{"formula": "ordered Zr0.5Ti0.5Si2", "sg": "#12", "case": "2/2 SL", "xc": "r2SCAN meta-GGA", "theoretical band-gap energy [eV]": 0.00}